- Ca3TaN3 (Cmcm, No. 63): DFT (r2SCAN) gap slope with pressure 0.2 meV/GPa, computed gap slope with log volume -0.02 eV, computed least direct gap slope with log volume -0.02 eV, hydrostatic bulk modulus 86.3 GPa
- manganese thiochromite (C2/m, No. 12): DFT (r2SCAN) gap slope with pressure -42.5 meV/GPa, computed gap slope with log volume 2.97 eV, computed least direct gap slope with log volume 3.59 eV, log moment slope with log volume 0.35, hydrostatic bulk modulus 70.1 GPa
- RbAgSb2S4 (C2/c, No. 15): r2SCAN+rVV10 gap slope with pressure -81.1 meV/GPa, computed gap slope with log volume 1.62 eV, computed least direct gap slope with log volume 1.60 eV, hydrostatic bulk modulus 20.0 GPa
- C2H4N2O4 (P-1, No. 2): r2SCAN+rVV10 gap slope with pressure -62.1 meV/GPa, computed gap slope with log volume 0.92 eV, computed least direct gap slope with log volume 1.01 eV, hydrostatic bulk modulus 14.8 GPa